Formula & Symmetry & Theory & Atomic volume [Å3/atom] \\
\hline
tetragonal Ni$_{4}$CuGa$_{3}$ & P4/mmm & r²SCAN & 12 \\